Computed values

| compound | space group | system | method | result |
|---|---|---|---|---|
| ordered In0.25Ga0.75N | #8 | electrons as charge carriers | HSE06 with spin–orbit coupling | S (900 K, doping 1e+18 cm⁻³) -413 μV K⁻¹; S (900 K, doping 1e+19 cm⁻³) -222 μV K⁻¹; S (900 K, doping 1e+20 cm⁻³) -79 μV K⁻¹ |
| Ba5SrTe6 | #12 | holes | r2SCAN with spin–orbit coupling | S (900 K, doping 1e+18 cm⁻³) 645 μV K⁻¹; S (900 K, doping 1e+19 cm⁻³) 447 μV K⁻¹; S (900 K, doping 1e+20 cm⁻³) 257 μV K⁻¹; S (900 K, doping 1e+21 cm⁻³) 106 μV K⁻¹ |
| SbSe2 | C2/m | holes | HSE06 with spin–orbit coupling | S (900 K, doping 1e+18 cm⁻³) 689 μV K⁻¹; S (900 K, doping 1e+19 cm⁻³) 540 μV K⁻¹; S (900 K, doping 1e+20 cm⁻³) 342 μV K⁻¹; S (900 K, doping 1e+21 cm⁻³) 148 μV K⁻¹ |
| Zn3In2F8 | C2/m | holes | r2SCAN with spin–orbit coupling | S (900 K, doping 1e+18 cm⁻³) 724 μV K⁻¹; S (900 K, doping 1e+19 cm⁻³) 525 μV K⁻¹; S (900 K, doping 1e+20 cm⁻³) 328 μV K⁻¹; S (900 K, doping 1e+21 cm⁻³) 137 μV K⁻¹ |